Simulation summary

monoclinic CrTa2SeS5 (Cm) / r²SCAN+rVV10 / formation energy -1.02 eV per atom